First-principles data

* Li<sub>2</sub>CoPO<sub>4</sub>F (Pnma): r²SCAN+U energy separation to the next valence band of the same spin 0.00 eV
* AlTlSe<sub>2</sub> (I4/mcm): r²SCAN+rVV10 m*<sub>DOS</sub> (electrons) 0.31 m0, effective conduction band density of states (300 K) 4.3e+18 cm^-3, splitting between the lowest and second-lowest conduction bands 2.80 eV, hole effective mass 0.57 m0, effective hole mass for density of states calculations 1.3 m0, effective density of states for holes at room temperature 3.6e+19 cm^-3
* LiB2N2H11 (P21/c): r²SCAN+rVV10 bulk modulus 15 GPa
* IrAl4Ge (I41/amd): r²SCAN Ir 5d projected DOS at the Fermi level (states/eV per Ir atom) 0.18, Al 3p projected DOS at the Fermi level (states/eV per Al atom) 0.24, Ge 4s projected DOS at the Fermi level (states/eV per Ge atom) 0.028, Ge 4p projected DOS at the Fermi level (states/eV per Ge atom) 0.26
* Pu<sub>3</sub>MgRb<sub>2</sub>O<sub>12</sub> (R-3m): r²SCAN shifted to the HSE06 gap refractive index n (λ → ∞) 2.11, electronic part of the relative permittivity (ε<sub>el</sub>) 4.44, 589 nm refractive index 2.26, long-wavelength refractive-index anisotropy 0.148, optical anisotropy Δn (589 nm) 0.298, direct absorption onset at α = 1 μm⁻¹ 2.69 eV
* Au<sub>2</sub>Pd<sub>3</sub>Sb<sub>2</sub> (C2/m): r²SCAN C<sub>11</sub> 142 GPa, C<sub>12</sub> 141 GPa, C<sub>13</sub> 83.0 GPa, C<sub>22</sub> 170 GPa, C<sub>23</sub> 81.5 GPa, C<sub>33</sub> 173 GPa
* FeCaSi<sub>3</sub> (I4mm): r²SCAN spectral reflectance R(λ) at 450 nm 47 %, spectral reflectance R(λ) at 550 nm 51 %, spectral reflectance R(λ) at 633 nm 56 %, spectral reflectance R(λ) at 650 nm 56 %
* AlRh<sub>4</sub>Mg<sub>2</sub>Si (P4/mmm): r²SCAN bandwidth of hyperbolic dispersion 0.00 eV, absorptive part ε<sub>2</sub> of the interband dielectric function averaged from 800 to 2500 nm 21
* SnV<sub>4</sub>GeC<sub>2</sub> (P-6m2): r²SCAN spectral reflectance R(λ) at 450 nm 46 %, spectral reflectance R(λ) at 550 nm 52 %, spectral reflectance R(λ) at 633 nm 50 %, spectral reflectance R(λ) at 650 nm 50 %
* Pt<sub>2</sub>Ni<sub>13</sub> (P-1): r²SCAN atomic volume 11.7 Å3/atom
* ReMo<sub>2</sub>NbS<sub>8</sub> (Pmm2): HSE06+D3(BJ) density of states within about 0.4 eV of the Fermi energy 0.226 states/eV per atom
* Sr<sub>2</sub>BaO<sub>3</sub> (P-3m1), Ba-on-Sr antisite (Ba<sub>Sr</sub>), at the chemical potential limit most favorable to the defect: r²SCAN with HSE06 band edges (remark: further charges may be stable) E<sub>form</sub> (E<sub>F</sub> at midgap) 0.32 eV